Simulation summary

| formula | space group | system | method | remark | result |
|---|---|---|---|---|---|
| monoclinic Am2O2I | C2/m, no. 12 | - | r2SCAN | - | partial DOS of Am 6d states at EF per eV and Am atom 0.048; partial DOS of Am 5f states at EF per eV and Am atom 0.88; partial DOS of O 2p states at EF per eV and O atom 0.066; partial DOS of I 5p states at EF per eV and I atom 0.024 |
| I-42d CuInSe2(103) on I-42d AgInS2(103), coincidence cell 3 | - | - | HSE06 | not checked against measurements | valence band offset ΔEv (positive if lower in AgInS2) 0.62 eV; conduction band offset ΔEc (positive if lower in AgInS2) -0.10 eV |
| monoclinic LaRuH5 | P2_1/m, no. 11 | - | r2SCAN | - | enthalpy of formation -0.51 eV per atom |
| orthorhombic UReC2 | Pnma, no. 62 | - | r2SCAN | - | (ρλ)_max (worst transport axis) 37.5 ×10⁻¹⁶ Ω m²; current spin polarisation P 4 % |
| Ag0.5K0.5NbO3/KTaO3 heterostructure on KTaO3(001) | - | - | a dielectric-dependent hybrid + spin-orbit coupling | - | valence band offset ΔEv (positive if lower in KTaO3) 0.463 eV; calculated band gap Eg of Ag0.5K0.5NbO3 2.712 eV; calculated band gap Eg of KTaO3 3.775 eV |
| trigonal BaMg2FeH8 (10-10) surface | P-3m1, no. 164 | 3.9 Å film | HSE06 | - | geometric slab thickness excluding atomic radii 2.639 Å; separation of the closest pair of atoms 1.593 Å |
| monoclinic Bi6HfO8(PO4)2 | C2, no. 5 | point defect Va_Bi, site 4c at 0.18 0.56 0.02, in the growth that favours it most | r2SCAN with HSE06 band edges | - | defect formation energy of the +3 charge state for EF at the valence band edge 0.92 eV; defect formation energy of the +2 charge state for EF at the valence band edge 1.60 eV; defect formation energy of the -3 charge state for EF at the valence band edge 7.81 eV |
| tetragonal CdZnPb2As4 | I-4, no. 82 | - | PBEsol | - | enthalpy of formation 0.05 eV per atom |
| trigonal Ti10Si7 (0001) surface | P-31m, no. 162 | top layer half a plane of Ti2Si, then 3 Si | r2SCAN | - | azimuthally averaged tensile surface stress 2.8 N/m |
| trigonal Sr3Ga3SbSi2O14 | P321, no. 150 | - | r2SCAN | - | elastic stiffness constant C11 163 GPa; elastic stiffness constant C12 75.3 GPa; elastic stiffness constant C13 80.5 GPa; elastic stiffness constant C33 210 GPa; elastic stiffness constant C44 55.6 GPa; elastic stiffness constant C14 -4.3 GPa |
| monoclinic Gd2Sc2BI5 | C2/m, no. 12 | - | r2SCAN+rVV10 | - | number of 5d electrons per gadolinium atom in filled states 2.1; centroid of the occupied Gd 5d PDOS (E_VBM = 0) -2.81 eV; number of 4f electrons per gadolinium atom in filled states 7.0; centroid of the occupied Gd 4f PDOS (E_VBM = 0) -5.48 eV; number of 3d electrons per scandium atom in filled states 1.8; centroid of the occupied Sc 3d PDOS (E_VBM = 0) -2.39 eV |
| monoclinic LiPSe2 | Cc, no. 9 | - | r2SCAN | - | b-axis hole effective mass 0.64 m_0; mh at 8° to [001] 0.84 m_0; hole effective mass at 8° from the normal to the bc plane 1.1 m_0 |
| monoclinic Ti2TaNbC4 | P2/m, no. 10 | - | r2SCAN | - | (ρλ)_max (worst transport axis) 10.2 ×10⁻¹⁶ Ω m² |
| tetragonal LaPdGe2Si | I4mm, no. 107 | - | r2SCAN | - | volume 19.6 Å3/atom |
| BiNiSe | P213 | (100) surface, ending in BiSe over Ni | r2SCAN | - | displacement of surface selenium atoms away from the middle of the slab -0.07 Å; displacement of surface bismuth atoms away from the middle of the slab -0.01 Å |
| a-LaAlHfOx (La:Al:Hf = 43:37:20) | - | - | r2SCAN+rVV10 | a learned potential made the glass | high-frequency relative permittivity (ε∞) 3.72; static relative permittivity 18.3 |